Computed values

formula  symmetry  method  result
AgPbF6 (silver lead fluoride)  P-1, #2  r2SCAN  conventional cell volume (Z = 1) 122.6 Å³
LaCuNb2O7Br  P4/mmm, #123  PBEsol  cell volume 174.7 Å³; number of formula units Z 1